First-principles data

Mg3Ta2O8 in C2/c, (110) surface, ending in 2 O over Mg by DFT-r2SCAN => calculated surface electronic gap 4.80 eV
(010) As2S3O12 surface in No. 14, outermost layer O (out of AsO3), subsurface SO (out of SO4), O (out of SO3), AsO2 (out of AsO3), half a layer of As2O2, O (out of AsO3), SO, SO2 (out of SO3), 3 O (out of SO4), SO4, SO3, SO, AsO2 (out of AsO3) and As2O2 by r2SCAN+rVV10 => calculated surface electronic gap 5.28 eV
(010) BaMoO4 surface in No. 12, outermost layer 2 O (out of MoO2), subsurface Mo (out of MoO2) and Ba by DFT-r2SCAN => calculated surface electronic gap 4.00 eV